crystal; space group; theory; square root of the mean-square Fermi velocity [×10⁶ m/s]; ω_log [meV]; Allen–Dynes root-mean-square phonon frequency ω2 [meV]; Eliashberg function moment 2∫ω α²F(ω) dω [meV²]; phonon energy ħω where cumulative λ(ω) reaches λ/2 [meV]; phonon cutoff energy [meV]
Y3Ru; Pnma; DFT (r2SCAN); 0.24; 10; 12; 57; 11; 24
Tm2Ni2Sn; P4/mbm; DFT (r2SCAN); 0.49; 12; 14; 72; 12; 24
NiAs-type PtBi; P6_3/mmc; DFT (r2SCAN); 1.02; 7.8; 9.2; 44; 7.5; 21
ordered W0.25Mo0.75; P2/m; PBEsol + spin-orbit coupling; 0.84; 22; 24; 210; 23; 34
Ag3Sn; Imm2; DFT (r2SCAN); 1.18; 8.4; 10; 43; 8.4; 20
FeB-type ThSi; -; PBEsol + spin-orbit coupling; 0.28; 15; 21; 200; 12; 35